Calculated properties

We ran r2SCAN+rVV10 with HSE06 band edges on orthorhombic InVO₄ (001) deposited on trigonal Ge₃N₄ (10-10) and found that its valence band offset Ev(InVO₄) − Ev(Ge₃N₄) is -0.897 eV and its conduction band offset Ec(InVO₄) − Ec(Ge₃N₄) is -0.0722 eV.
When electrons as charge carriers in TiSn₂O₆ in P4₂/mnm, tetragonal is calculated with HSE06 with spin–orbit coupling, the Seebeck coefficient (1e+18 cm⁻³ doping, 300 K) is -499 uV/K, the Seebeck coefficient (1e+19 cm⁻³ doping, 300 K) is -303 uV/K, the Seebeck coefficient (1e+20 cm⁻³ doping, 300 K) is -130 uV/K and the Seebeck coefficient (1e+21 cm⁻³ doping, 300 K) is -43 uV/K.
When selenium on the cadmium site in CdZnSe₂ in Cm, monoclinic (site 2a at 0 0 0) is calculated with r2SCAN+rVV10 with HSE06 band edges, the no-phonon line energy for electron trapping by the defect in charge state +1 is 1.38 eV, the relaxation energy for electron capture in charge state +1 is 0.55 eV, the mean phonon energy of the q → q − 1 electron-capture transition with q = +1 is 19 meV, the lower limit of the Huang-Rhys parameter for electron capture at q = +1 is 29.4, the classical nonradiative multiphonon (NMP) barrier for electron capture in charge state +1 is 0.31 eV and the emission peak energy for radiative electron capture in charge state +1 is 0.83 eV.
When TlNiAu₂O₆ in C2/c, monoclinic is calculated with r2SCAN+U, the formation energy is -0.57 eV atom⁻¹.
When Pd₂CuAu₂ in C2/m, monoclinic is calculated with r2SCAN meta-GGA, the Vzz at the Pd nucleus is 0.56 ×10²¹ V/m², the magnitude of CQ(Pd) is 8.89 MHz, the highest Pd NQR frequency is 2.66 MHz, the Vzz at the Cu nucleus is -1.16 ×10²¹ V/m² and the η of the EFG at Cu is 0.10.
We ran DD-r2SCANH on CsB₃S₅ in P1, triclinic (+3% uniaxial strain along [100], other dimensions held) and found that its calculated smallest valence-to-conduction band gap at the same k-point is 4.635 eV.
When Y3Au4Zn7 in C2/m is calculated with r2SCAN meta-GGA, the Y 4d PDOS at EF (states/eV/Y atom) is 0.94, the Au 5d PDOS at EF (states/eV/Au atom) is 0.065 and the Zn 3d PDOS at EF (states/eV/Zn atom) is 0.008.
When amorphous Sr0.7Hf0.3O1.3 on monolayer MoS2 is calculated with dielectric-dependent PBE0 (remark: a learned potential made the glass; this method failed its lab check), the calculated Eg of the dielectric is 5.322 eV.
We ran r2SCAN+rVV10 on a film of hexagonal FeSn (0001) on orthorhombic SrCaSn (100) (remark: this method failed a lab check: work of separation) and found that its work of separation is 1.37 J/m².
We ran r2SCAN+rVV10 on Be(NH₃)₄Cl₂ in Pna2₁, orthorhombic and found that its ⟨V_Bader⟩(Be) is 1.5 Å^3, its ⟨V_Bader⟩(N) is 16.1 Å^3, its ⟨V_Bader⟩(H) is 3.6 Å^3 and its ⟨V_Bader⟩(Cl) is 35.0 Å^3.
We ran r2SCAN+rVV10 with HSE06 band edges on a native aluminum interstitial in CuAu-ordered InAlAs₂ (in the growth that favours it most) (remark: further charges may be stable) and found that its defect formation energy with EF halfway between the VBM and CBM is 3.00 eV.
When Pt₂CoNiAl₆ in Pm, monoclinic is calculated with LAK, the calculated VBM–CBM gap is 0.00 eV.
When a Co₃Sn₂(10-11) slab in R-3m, rhombohedral is calculated with r2SCAN meta-GGA, the work function is 4.45 eV.
We ran r2SCAN meta-GGA on Y3PdIn3Ge2 in P-62m and found that its mean atoms-in-molecules (AIM) charge on Y is 1.60 e, its mean atoms-in-molecules (AIM) charge on Pd is -1.24 e, its mean atoms-in-molecules (AIM) charge on In is -0.16 e and its mean atoms-in-molecules (AIM) charge on Ge is -1.55 e.
We ran r2SCAN+rVV10 on Li₃Sr₂YbBiSb₂ in Amm2, orthorhombic and found that its dNN(Li–Sb) is 2.94 Å, its dNN(Li–Bi) is 2.95 Å, its dNN(Yb–Sb) is 3.21 Å and its dNN(Sr–Sb) is 3.32 Å.
When Ca₅Pd₂In in I4/mcm, tetragonal is calculated with r2SCAN meta-GGA, the formation energy is -0.59 eV atom⁻¹.
We ran r2SCAN meta-GGA on Mg₂TiPd₈ in C2/m, monoclinic and found that its product of resistivity and electron mean free path along the least favourable axis is 24.9 ×10⁻¹⁶ Ω m².
When the (001) surface of Au6Sn2Bi in C2/c (14.0 Å film) is calculated with r2SCAN+D3(BJ), the average DOS within approximately ±0.2 eV of the Fermi level is 0.331 states/eV per atom.
We ran r2SCAN meta-GGA on Ti₅Nb₂Rh in Fmm2, orthorhombic and found that its formation energy is -0.16 eV atom⁻¹.
We ran r2SCAN+U on Na₂MnRuO₆ in P2₁/c, monoclinic and found that its magnetic moment on the manganese atom is 2.46 Bohr magnetons and its magnetic moment on the ruthenium atom is -0.96 Bohr magnetons.
We ran r2SCAN meta-GGA on CaLa₃Au₄ in I4/mmm, tetragonal and found that its ε2 at 3 eV excluding the intraband (Drude) term is 3.9 and its ε2 at 5 eV excluding the intraband (Drude) term is 8.3.
We ran r2SCAN shifted to the HSE06 gap with spin–orbit coupling on FrBeF₃ in Pnma, orthorhombic and found that its lowest photon energy with direct absorption coefficient α_dir ≥ 1 μm⁻¹ is 8.28 eV, its calculated absorption onset relative to the band gap is 0.18 eV, its lowest photon energy with direct absorption coefficient α_dir ≥ 10 μm⁻¹ is 9.09 eV, its α at 589 nm (direct transitions only) is 0.00 per μm and its photovoltaic efficiency limit of a 0.5 μm film from direct optical transitions is 0.0 %.
We ran SevenNet-0 (machine-learned potential) on In₄SbP₃ in Cm, monoclinic and found that its lowest zone-center optical phonon frequency (negative if imaginary) is 46.53 cm⁻¹.
We ran r2SCAN+rVV10 on a film of orthorhombic YSi (001) on tetragonal Sr₂ZnN₂ (110) (remark: this method failed a lab check: work of separation) and found that its work of separation is 1.23 J/m².
When KNaGdTaO₅ in P4/nmm, tetragonal (at 300 K) is calculated with r2SCAN meta-GGA, the frequency below which phonons contribute 50% of κL is 46 cm⁻¹ and the frequency below which phonons contribute 90% of κL is 282 cm⁻¹.
When VFeRu in P-3m1, trigonal is calculated with r2SCAN meta-GGA, the magnitude of CQ(Ru) is 27.8 MHz and the highest Ru NQR frequency is 8.35 MHz.
We ran SevenNet-0 (machine-learned potential) on CoAgCu₂ in Pmm2, orthorhombic and found that its isotropic shear modulus μ (Hill approximation) is 32.94 GPa, its VRH-averaged elastic modulus E is 90.56 GPa, its Poisson's ratio (Hill) is 0.375, its vL (polycrystal) is 4.205 km s⁻¹, its polycrystalline transverse sound velocity is 1.883 km s⁻¹ and its θD from the mean sound velocity is 268.0 K.
We ran r2SCAN meta-GGA on Sr₂AcGaO₅ in I4/mcm, tetragonal and found that its formation energy is -2.97 eV atom⁻¹.
When SrNiF4 in P21/c is calculated with r2SCAN+U, the 3d-projected electron count per Ni site in the occupied bands is 8.1, the band center ε_3d − E_VBM of occupied Ni states is -1.54 eV, the 2p-projected electron count per F site in the occupied bands is 5.8 and the band center ε_2p − E_VBM of occupied F states is -2.72 eV.
We ran linear response in r2SCAN on Sr₂ZnSi₃ in Imm2, orthorhombic (spin-orbit: if heavy) and found that its λe-ph is 0.54.
When a nitrogen-for-sulfur substitution in NaLuS₂ in R-3m, rhombohedral (in the growth that favours it most) is calculated with r2SCAN with HSE06 band edges, the defect formation energy with EF halfway between the VBM and CBM is 1.43 eV.
When Lu₂CrTh₃O₁₂ in Cmmm, orthorhombic (temperature: 300) is calculated with r2SCAN meta-GGA, the c-axis κ_lat at room temperature from first-principles Boltzmann transport (r²SCAN) is 2.25 W m-1 K-1.